Calculated properties

Si5C3 (space group #215); WC; volume of the conventional unit cell (8 atoms): 101.6 Å³
CaSnBi2O8 (space group #35); MACE-MPA-0+D3(BJ) (machine-learned potential); volume of the unit cell (Z = 2): 337.7 Å³